MgLaAgSi2 in F222 by OFR2 → cell volume V (Z = 4) 399.1 Å³
Hg₂STe in R3m by r²SCAN → unit cell volume (hexagonal axes) 369.2 Å³, number of formula units Z 3
In₇AlP₂As₆ in Pm by PET-OMat-S (machine-learned potential) → unit cell volume 447.7 Å³, number of formula units Z 1
BaSr₂Be₄Si₄B₄O₂₁ in Pmn2₁ by r²SCAN → unit-cell volume 720.0 Å³, number of formula units Z 2
GaAl₂N₃ in Cm by MACE-MPA-0 (machine-learned potential) → unit-cell volume (24 atoms) 264.5 Å³
MnTe (manganese(II) telluride) in Cmcm by PET-OMat-S (machine-learned potential) (remark: doubtful: it relaxed to a cell whose proportions differ from the given one's by over 8%) → cell volume V 185.9 Å³, number of formula units Z 4
ordered CdTe₀.₂₅Se₀.₇₅ in Pmm2 by r²SCAN+rVV10 → cell volume V (8 atoms) 238.7 Å³
Au₃CuSn₄ in P2/m by LDA → unit cell volume 167.5 Å³, number of formula units Z 1, volume per atom 20.94 Å³
TlSe-type thallium indium disulfide by PET-OMAD-S (machine-learned potential) → unit cell volume (Z = 4) 396.4 Å³, volume per atom 24.78 Å³
Ni11Bi3As10 in R-3m by r²SCAN → cell volume (hexagonal axes) 1158 Å³, number of atoms in the cell 72, volume per atom 16.09 Å³
PbSi₂N₄ in R3m by PET-MAD-S 1.6 (machine-learned potential) → cell volume V (hexagonal axes) 457.7 Å³, number of atoms in the cell 42
Mg₇Pd₂Ag in P3m1 by r²SCAN → volume of the conventional unit cell (Z = 1) 202.0 Å³
Sn₃Si in P4̄m2 by GFN1-xTB (tight binding) → unit cell volume 122.5 Å³, number of formula units Z 1, volume per atom 30.63 Å³
Pd2SeS3 in P1 by r²SCAN+rVV10 → volume of the conventional unit cell 119.0 Å³, number of formula units Z 1, volume per atom 19.84 Å³
Sn₂PbSi in P4̄m2 by TPSS → conventional cell volume (4 atoms) 132.7 Å³, volume per atom 33.18 Å³
TlSbSe₂ in P2₁/c by r²SCAN+rVV10 → unit cell volume 484.5 Å³, number of formula units Z 4